DFT results

[PET-OMAD-S+D3(BJ) (machine-learned potential)] YAgS2 (C2/m), (001) surface, 12.2 Å film: surface formation energy = 1.46 J m-2
[r2SCAN+rVV10] orthorhombic Sr₂Si(100) grown on calcium ferrite-type SrIn₂O₄(001): work per unit area to separate the interface into two free surfaces = 1.23 J m-2, closest atomic contact across the interface = 2.29 angstrom, interface dipole = -0.81 eV
[HSE06] Si2N2O (Cmc21), O on N's site next to interstitial H (remark: the host may rearrange around O_N–H_i(-2); some electrons of O_N(-3) may be the host's own): pair binding energy (Fermi level at the conduction band minimum, positive if bound) = -0.47 eV
[r2SCAN+D3(BJ)] AlGeSe (#166): formation energy per atom = -0.57 eV per atom
[r2SCAN+U] CaNi₂O₄ (#12): electric field gradient V_zz at Ca = 2.27 ×10²¹ V/m², quadrupole asymmetry parameter for calcium = 0.30, Ca quadrupolar coupling constant C_Q (absolute value) = 2.24 MHz, frequency of the uppermost Ca NQR line = 0.476 MHz
[PBEsol] La2Fe2AlSiC (Cm): mean density of states in a window of roughly ±0.4 eV centred on E_F = 0.569 states/eV per atom, Hill-averaged shear modulus G_H = 44.94 GPa, aggregate Young's modulus Y (VRH) = 113.8 GPa, ω_max(Γ) of the simulation cell = 836.0 cm⁻¹, mixing energy relative to La₂Fe₂Al₂C and La₂Fe₂Si₂C in the C2/m structure = -11.37 meV atom⁻¹, Voigt-Reuss-Hill Poisson ratio ν_VRH = 0.267
[PBEsol] Ca₂CuAuO₄ (#123): elastic stiffness constant C33 = 153.2 GPa, elastic stiffness constant C44 = 0.84 GPa, Voigt-Reuss-Hill Poisson ratio ν_VRH = 0.407
[r2SCAN] Na3LiTi2Se6 (C2/m): m_e*[100] = 1.4 m₀, electron effective mass along the b axis = 2.2 m₀, conduction-band effective mass normal to the (001) plane = 5.5 m₀
[r2SCAN] Ti₆MoCo₅ (#71): mean density of states in a window of roughly ±0.4 eV centred on E_F = 0.558 states/eV per atom, spin polarization near E_F = 55.05 %, highest spin magnetic moment among all atomic sites = 1.231 Bohr magnetons
[r2SCAN] CuAl₇Ta₁₆O₄₈ (#65): V/N = 10.8 Å³/atom
[r2SCAN] Cs₂SiS₃(010) slab (#12): surface formation energy = 0.18 J m-2
[r2SCAN] Cs₂AgPbF₆ (#225): Im ε_inter at ħω = 3 eV = 0.00, Im ε_inter at ħω = 5 eV = 0.34